{"formula": "RbBaIrH₆", "sg": "#166", "xc": "HSE06", "computed least direct gap [eV]": 4.44}
{"formula": "GaAlSb₂", "sg": "#160", "xc": "HSE06", "computed least direct gap [eV]": 1.05}
{"formula": "Ga2VSe4", "sg": "P-3m1", "xc": "r2SCAN+rVV10", "computed least direct gap [eV]": 0.48}
{"formula": "NaCaP", "sg": "#189", "xc": "HSE06", "computed least direct gap [eV]": 2.05}
{"formula": "GeCl4", "sg": "P21/c", "xc": "HSE06", "computed least direct gap [eV]": 5.62}
{"formula": "Ni₅V₂O₉F₃", "sg": "#1", "xc": "HSE06", "computed least direct gap [eV]": 2.28}
{"formula": "K₂BrClF₂", "sg": "#107", "xc": "HSE06", "computed least direct gap [eV]": 4.64}
{"formula": "Li2HfS3", "sg": "R-3", "xc": "HSE06", "computed least direct gap [eV]": 3.03}